{"compound": "Fd-3m Gd2Ti2O7(110) covered by Pm-3m SmRh(110)", "method": "r2SCAN+rVV10 with HSE06 band edges", "remark": "this method failed a lab check: a barrier's change between two metals on one substrate; 4f levels left out", "electron barrier [eV]": 0.60, "hole barrier [eV]": 3.89}
{"compound": "Fm-3m Cu(111) on R3c LiTaO3(11-20)", "method": "r2SCAN+rVV10", "remark": "this method failed a lab check: work of separation", "work of separation [J/m²]": 0.960}